{"compound": "Cl₂CsIPb", "space_group": "P4/mmm", "method": "PET-OMAD-S (machine-learned potential)", "cell volume V (Z = 1) [Å³]": 198.6}
{"compound": "AuNi₃PtSc", "space_group": "R3m", "method": "MACE-MPA-0 (machine-learned potential)", "cell volume V (hexagonal axes) [Å³]": 258.5, "number of atoms in the cell": 18}
{"compound": "AlAs₂Ga₂In₅N₆", "space_group": "Imm2", "method": "PBEsol", "cell volume V (32 atoms) [Å³]": 524.6, "volume per atom [Å³]": 16.39}
{"compound": "AlAs₃Ca₃", "space_group": "Pnma", "method": "r²SCAN+rVV10", "cell volume V (28 atoms) [Å³]": 679.8}